{"compound": "YInCO", "space_group": "R-3m", "method": "LDA", "volume of the unit cell (hexagonal axes) [Å³]": 359.6, "number of formula units Z": 6}